Q: What does MACE-MPA-0 (machine-learned potential) give for cubic TiTaFeRh (F-43m, No. 216)?
A: The conventional cell volume (Z = 4) is 238.0 Å³.

Task: estimate the PET-OMAD-S (machine-learned potential) result for monoclinic Ba4AuPSeS (Pm, No. 6).
Answer: conventional cell volume 549.4 Å³ and number of formula units Z 2

Task: estimate the DFT (r2SCAN) result for YFeSi (P4/nmm).
Answer: conventional cell volume 110.3 Å³ and number of atoms in the cell 6

Q: What does hybrid DFT (HSE06) give for monoclinic MgSnGe2O6 (C2/c, No. 15)?
A: The conventional cell volume is 583.6 Å³, the number of formula units Z is 4 and the volume per atom is 14.59 Å³.

Q: What does vdW-DF3-opt2 give for cubic RhNiZn2 (Fm-3m, No. 225)?
A: The conventional cell volume is 199.5 Å³ and the number of atoms in the cell is 16.

Task: estimate the DFT (r2SCAN) result for monoclinic Ca2Mn2C3 (C2/m, No. 12).
Answer: conventional cell volume 184.5 Å³ and number of formula units Z 2

Q: What does DFT (PBE) give for tetragonal Pb2ZrHfO6 (P4/mmm, No. 123)?
A: The conventional cell volume is 144.0 Å³, the number of formula units Z is 1 and the volume per atom is 14.40 Å³.

Task: estimate the DFT (r2SCAN) result for rhombohedral PdNiF6 (R-3, No. 148).
Answer: conventional cell volume (hexagonal axes, 24 atoms) 279.2 Å³